trigonal W2CrO9 in #164 / PET-OMAD-S (machine-learned potential) / unit cell volume (Z = 1): 155.7 Å³